Computed values

crystal & symmetry & functional & remark & result & experimental value \\
\hline
In$_{2}$W$_{2}$O$_{5}$ & P$\bar{1}$ & r2SCAN meta-GGA & - & mass per unit volume 7.76 g/cm³; formation energy ΔE$_{cp}$ relative to the most competing phases 104 meV per atom; atomization energy per atom 5.53 eV per atom; density of states at the Fermi energy 0.30 per eV per atom & - \\
Ge$_{2}$C$_{3}$ & I$\bar{4}$m2 & r2SCAN meta-GGA & - & mass per unit volume 5.670 g/cm³; nearest-neighbor distance averaged over all atoms 1.889 Å; a-axis lattice constant 3.089 Å; c-axis lattice parameter 22.25 Å; mean distance d$_{avg}$ of the 4 nearest atoms from the Ge site 1.940 Å & - \\
ZnNiCr4Se8 & F-43m & r2SCAN meta-GGA & - & mass per unit volume 5.58 g/cm³ & - \\
GaHf$_{3}$N$_{5}$ & P2$_{1}$/m & r2SCAN meta-GGA & - & mass per unit volume 9.85 g/cm³; formation energy ΔE$_{cp}$ relative to the most competing phases 56 meV per atom; atomization energy per atom 6.64 eV per atom & - \\
Cu$_{11}$Mn$_{13}$O$_{32}$ & C2/m & r²SCAN+U & - & mass per unit volume 5.54 g/cm³; formation energy ΔE$_{cp}$ relative to the most competing phases 20 meV per atom; density of states at the Fermi energy 0.02 per eV per atom & - \\
amorphous Sb23Ge21Te56 & - & r²SCAN+rVV10 & a learned potential made the glass & dens. 5.74 g/cm³ & - \\
Tl$_{6}$W$_{2}$TeO$_{18}$ & P3 & r²SCAN+rVV10 & - & mass per unit volume 9.39 g/cm³; atomization energy per atom 4.46 eV per atom & - \\
CdI2-type rhodium ditelluride & - & r2SCAN meta-GGA & - & mass per unit volume 8.02 g/cm³; formation energy ΔE$_{cp}$ relative to the most competing phases 35 meV per atom; atomization energy per atom 3.76 eV per atom; density of states at the Fermi energy 0.54 per eV per atom & density 8.26 g/cm³ (X-ray density) \\
WIr$_{5}$Pd$_{2}$ & Fmmm & DFT (PBEsol) & - & mass per unit volume 19.73 g/cm³; nearest-neighbor distance averaged over all atoms 2.695 Å; a-axis lattice constant 5.457 Å; unit-cell parameter b 7.625 Å; c-axis lattice parameter 10.99 Å; mean distance d$_{avg}$ of the 12 nearest atoms from the Ir site 2.721 Å & - \\
MnBe$_{5}$Te$_{6}$ & Cm & HSE06 hybrid DFT & - & mass per unit volume 5.018 g/cm³; nearest-neighbor distance averaged over all atoms 2.460 Å; a-axis lattice constant 7.049 Å; unit-cell parameter b 12.23 Å; c-axis lattice parameter 7.045 Å; lattice parameter β (conventional cell) 109.5 ° & - \\
HfZr$_{5}$Ga$_{2}$O$_{2}$ & Amm2 & r2SCAN meta-GGA & - & mass per unit volume 7.950 g/cm³; nearest-neighbor distance averaged over all atoms 2.377 Å; a-axis lattice constant 8.678 Å; unit-cell parameter b 3.454 Å; c-axis lattice parameter 11.23 Å; average distance from Zr to its 2 nearest neighbors 2.317 Å & - \\
CsTh$_{2}$I$_{5}$ & Pbcm & r²SCAN+rVV10 & - & mass per unit volume 6.32 g/cm³; atomization energy per atom 3.92 eV per atom & - \\
ScZnIn & P6$_{3}$mc & r2SCAN meta-GGA & - & mass per unit volume 6.21 g/cm³; formation energy ΔE$_{cp}$ relative to the most competing phases -42 meV per atom; density of states at the Fermi energy 0.18 per eV per atom & - \\